Formula & Space group & Case & Method & Result \\
\hline
C$_{5}$H$_{4}$Br$_{2}$OS$_{2}$ & C2/c & under 1 GPa & HSE06+D3(BJ) & calculated energy gap 3.53 eV \\
Ca$_{2}$YGa$_{4}$ & Immm & - & DFT (r2SCAN) & position of the reflectivity dip 390 nm; reflectance at the dip minimum 38 % \\